DFT results

r²SCAN predicts that the Fe-Ni-Cu compound FeNi2Cu [#139] has a mean Bader basin volume V_Bader of Fe of 10.4 Å3, a mean Bader basin volume V_Bader of Ni of 11.4 Å3 and a mean Bader basin volume V_Bader of Cu of 11.0 Å3.
r²SCAN gives the Mn-Pt compound MnPt3 [#139] a resistivity–mean free path product along the worst axis of 13.1 ×10⁻¹⁶ Ω m².
r²SCAN gives SrInClBr2 [P21/m] (+2.4% biaxial strain in the (001) plane, other dimensions held) a wavenumber of the lowest-lying optical phonon at the Brillouin zone centre (negative if imaginary) of 26.20 cm-1, an ε∞ (isotropic average) of 3.372 and a static refractive index n(0) averaged over directions of 1.836.
HSE predicts that Rb3(SeO4)F [#215] has a calculated band gap of 6.02 eV.
HSE predicts that NaCoAsCl6 [#149] has a calculated band gap of 3.70 eV.
GGA-PBEsol gives Sr4NiPtCu2P4 [#44] a wavenumber of the lowest-lying optical phonon at the Brillouin zone centre (negative if imaginary) of 78.78 cm-1.
r2SCAN+D3(BJ) predicts that CN6O [#62] (under an applied pressure of 3 GPa) has an absorption edge at α = 10 μm⁻¹ of 3.876 eV, an optical reflectivity at a wavelength of 589 nm of 12.92 %, a refractive index n (λ = 589 nm) of 2.122, an Im(ñ) at 589 nm of 0.000, a refractive index n (λ = 193 nm) of 2.008 and an Im(ñ) at 193 nm of 0.552.
r²SCAN gives the Zr-Ni-Bi compound Zr3NiBi7 [#62] a cell volume per atom of 25.4 Å^3/atom.
r2SCAN+rVV10 predicts that the cesium copper protactinium sulfide Cs2Cu2PaS4 [#12] has an electron DOS effective mass of 2.8 m₀, an electron effective density of states (Nc) at 300 K of 1.2e+20 per cm³, a gap to the next-higher conduction band in the same spin channel of 0.07 eV, an effective mass of holes of 0.89 m₀, an effective hole mass for density of states calculations of 1.4 m₀ and a hole effective density of states (Nv) at 300 K of 4.3e+19 per cm³.
r²SCAN gives La2RhPt3Ge4 [P-4m2] a magnetisation μ0M of 0.035 T and a spin polarization P at the Fermi energy of 8 %.
r2SCAN+rVV10 predicts that MgSi2Se5 [#63] has a mass per unit volume of 3.89 g/cc, a formation energy with respect to competing phases of 38 meV/atom and a cohesive energy per atom of 3.84 eV/atom.
r2SCAN + SOC gives holes in the valence band of zirconium tungsten nitride Zr3WN6 [#36] a thermopower S with 1e+18 carriers/cm³ at 900 K of 782 μV K⁻¹, a thermopower S with 1e+19 carriers/cm³ at 900 K of 584 μV K⁻¹, a thermopower S with 1e+20 carriers/cm³ at 900 K of 386 μV K⁻¹ and a thermopower S with 1e+21 carriers/cm³ at 900 K of 194 μV K⁻¹.
r²SCAN predicts that sillimanite (Al2SiO5) (at 300 kelvin) has a median heat-carrier speed in the most thermally conductive direction of 3.8 km/s and a median phonon lifetime (heat-carrying modes, κ_max direction) of 9.3 ps.
HSE gives Al on Ga's site next to Ca on Ga's site in β-Ga2O3 [C2/m] a defect magnetic moment μ in the q = +1 state of 2 μB, a defect magnetic moment μ in the q = 0 state of 1 μB and a defect magnetic moment μ in the q = -1 state of 0 μB.
HSE predicts that F_Se in ordered ZnTe0.125Se0.875 [#216] (Wyckoff position 24g (0.5, 0.25, 0.25)) has a charge-state transition level (+/−) referenced to the VBM of 1.80 eV and a charge-state transition level (+/−) under the CBM of 0.33 eV.
r2SCAN+rVV10 gives methylammonium hexafluorosilicate (C2H12F6N2Si) [#58] a 11 component of the elastic stiffness tensor in Voigt notation of 30.4 GPa, a 12 component of the elastic stiffness tensor in Voigt notation of 15.8 GPa, a 13 component of the elastic stiffness tensor in Voigt notation of 11.5 GPa, a 22 component of the elastic stiffness tensor in Voigt notation of 28.2 GPa, a 23 component of the elastic stiffness tensor in Voigt notation of 15.7 GPa and a 33 component of the elastic stiffness tensor in Voigt notation of 19.8 GPa.
r²SCAN predicts that the manganese carbide Mn5C2 [#15] has a 46 component of the elastic stiffness tensor in Voigt notation of -14.6 GPa.
r2SCAN+rVV10 predicts that V2Te3 [C2/m] (no spin) has a calculated band gap of 0.00 eV.
r2SCAN with HSE06 band edges predicts that Ga vacancy in SrGaAlS4 [P4/nbm] (in the growth that favours it most) (remark: further charges may be stable) has a formation energy E_f of the defect with charge +3 for a Fermi level at the top of the valence band of 0.03 eV, a formation energy E_f of the defect with charge +2 for a Fermi level at the top of the valence band of 0.61 eV, a formation energy E_f of the defect with charge +1 for a Fermi level at the top of the valence band of 1.01 eV, a formation energy E_f of the defect with charge 0 for a Fermi level at the top of the valence band of 3.05 eV, a formation energy E_f of the defect with charge -1 for a Fermi level at the top of the valence band of 4.54 eV and a formation energy E_f of the defect with charge -2 for a Fermi level at the top of the valence band of 6.52 eV.
r2SCAN+U gives the barium scandium tungsten oxide Ba2ScWO6 [#166] a B/G of 2.94, a longitudinal wave speed cL of 5.72 km/s, a transverse sound velocity of 2.77 km/s, an average sound velocity of 3.11 km/s, a Debye temperature (ΘD) of 386 K and an amorphous limit of the lattice thermal conductivity of 1.1 W/mK.
r2SCAN+rVV10 with HSE06 band edges predicts that chromium(110) on top of titanium dioxide (101) (anatase type) has a Schottky barrier to the conduction band of 0.08 eV.
r²SCAN gives Pd9In2Bi [P4/mmm] (remark: metallic, and in good metals electrons carry most of the heat) a B/G of 3.56, a longitudinal wave speed cL of 4.25 km/s, a transverse sound velocity of 1.92 km/s, an average sound velocity of 2.16 km/s, a Debye temperature (ΘD) of 254 K and an amorphous limit of the lattice thermal conductivity of 0.70 W/mK.
r²SCAN predicts that the Y-Mg-Pt-Ga compound YMgPt2Ga4 [#38] has an electronic density of states N(EF) with SO coupling of 0.32 per eV per atom.
r2SCAN+rVV10 predicts that NaErMgCl6 [P-31c] (remark: 4f levels left out) has an E_above_hull of 0.0 meV/atom and a mass per unit volume of 3.19 g/cc.
r²SCAN predicts that Sr2Pd5Zn5 [Pmmm] has a bulk modulus K of 94 GPa.
r2SCAN + SOC gives holes in the valence band of sodium thorium fluoride Na2ThF6 [#150] (remark: The holes are so heavy that they may hop rather than move in bands, which the calculation assumes) a maximum PF/τ at 300 K of 16 ×10¹⁰ W/(m K² s), a maximum PF/τ at 600 K of 20 ×10¹⁰ W/(m K² s) and a maximum PF/τ at 900 K of 19 ×10¹⁰ W/(m K² s).
r²SCAN gives triiron silicide (Fe3Si) [#139] a 3d orbital population per Fe atom (occupied states) of 6.8, a mean energy of the filled iron 3d states measured from the Fermi level of -2.89 eV, a 3p orbital population per Si atom (occupied states) of 3.3 and a mean energy of the filled silicon 3p states measured from the Fermi level of -4.73 eV.
r²SCAN gives a disordered solid solution of Ba3V1.8Nb0.2O8 [#166] a cell volume per atom of 16.0 Å^3/atom.
GGA-PBEsol gives scheelite-type lutetium orthovanadate ((110) biaxial strain, ε = -1.2%) (remark: doubtful) an orientationally averaged effective hole mass (harmonic average) of 1.881 m₀.
r2SCAN + SOC gives RbBSe3 [#14] a valence-band spin-splitting energy of 0.00 meV, a coefficient α of the SOC-induced valence-band spin splitting of 0.00 eV Å, a conduction-band spin splitting Δc of 0.00 meV and a spin-splitting coefficient α for conduction electrons of 0.00 eV Å.
r²SCAN gives Tm(SeO3)Cl [#62] (at 600 kelvin) a κL ∥ a (within one 100 nm grain) of 0.61 W/mK, a κL along b in a single 100 nm grain of 1.7 W/mK and a single-grain lattice thermal conductivity κl (c axis, 100 nm grain) of 1.1 W/mK.
r²SCAN gives LaPtZn4 [Pmma] a formation enthalpy of -0.50 eV/atom.